First-principles data

AgCl12Mn5 in #12 / r2SCAN+U+rVV10 / unit cell volume: 824.0 Å³ / number of formula units Z: 2 / volume per atom: 22.89 Å³
NaBaAgSnSe4 in I-4 / PET-MAD-S 1.6 (machine-learned potential) / unit cell volume: 467.3 Å³ / number of formula units Z: 2 / volume per atom: 29.20 Å³
CuGaHg2STe3 in #8 / DFT (PBEsol) / volume of the conventional unit cell (Z = 2): 449.1 Å³
Ge2Pd3PtSi2 in #6 / DFT (PBEsol) / volume of the conventional unit cell (8 atoms): 122.4 Å³
La3NdNi2O12Ti2 in #2 / r2SCAN+U / cell volume V (40 atoms): 486.4 Å³ / volume per atom: 12.16 Å³
RbLiO in P63/mmc / SCAN / conventional cell volume: 90.97 Å³ / number of formula units Z: 2
Cu2SiTe4Zn in #82 / r2SCAN meta-GGA / cell volume V: 424.6 Å³ / number of formula units Z: 2
Cd3S2Se in #160 / r2SCAN meta-GGA / unit cell volume (hexagonal axes): 477.2 Å³ / number of atoms in the cell: 18 / volume per atom: 26.51 Å³
Cd3Zn in #194 / r2SCAN+rVV10 / cell volume V: 158.3 Å³ / number of formula units Z: 2 / volume per atom: 19.79 Å³
RbSb9SnSr10 in #45 / r2SCAN+rVV10 / cell volume V (Z = 4): 2894 Å³
In2SSe in #156 / PET-MAD-S 1.6+D3(BJ) (machine-learned potential) / cell volume: 221.4 Å³ / number of formula units Z: 2
Ba2MoO4 in #71 / r2SCAN+U / unit cell volume (Z = 2): 221.5 Å³
C3N3Nb2Ta4 in #189 / SevenNet-l3i5 (machine-learned potential) / unit cell volume: 136.1 Å³ / number of atoms in the cell: 12
VZn3 in #123 / r2SCAN meta-GGA / volume of the conventional unit cell: 55.60 Å³ / number of formula units Z: 1
InNi2Y2 in #65 / r2SCAN meta-GGA / unit cell volume (10 atoms): 203.4 Å³
C2SiTa3 in #164 / PET-OMAD-S (machine-learned potential) / conventional cell volume (Z = 1): 76.70 Å³